Computed values

4H-SiC, Inᵢ migration, +1 charge state; RPA+ on HSE06's orbitals (remark: The program warned of gap_may_close; this method missed its lab check); diffusion barrier in the (0 0 1) plane 3.30 eV
corundum Al₂O₃, Inᵢ migration, +3 charge state; RPA+ on r2SCAN's orbitals (remark: this method missed its lab check); migration barrier in all three dimensions 3.49 eV